When RbCaF3 [Pm-3m] is calculated with r2SCAN+rVV10, the cohesive energy E_coh is 4.90 eV atom⁻¹.
When Rb2CuCl4 [Cmce, no. 64] is calculated with r2SCAN, the cohesive energy E_coh is 3.15 eV atom⁻¹.